DFT results

crystal & space group & system & theory & trap level Et − Ev (0/−) [eV] & trap depth Ec − Et (0/−) [eV] \\
\hline
Cu2GaAlO4 & No. 164 & Vac_Cu defect & r²SCAN with HSE06 band edges & 0.16 & 2.73 \\